Computed values

Q: What does SevenNet-l3i5 (machine-learned potential) give for Bi2P2Te3 (space group C2/m)?
A: The cell volume V is 402.1 Å³ and the number of atoms in the cell is 14.